First-principles data

formula  symmetry  method  phonon mean-free-path at a normalised accumulated thermal conductivity of 0.5 at room temperature (Peierls–Boltzmann equation, r²SCAN) [nm]  four-phonon scattering fraction for heat-carrying modes at room temperature from the Boltzmann transport equation with r2SCAN [%]
forsterite (magnesium orthosilicate)  Pnma  r²SCAN  29.7  4.0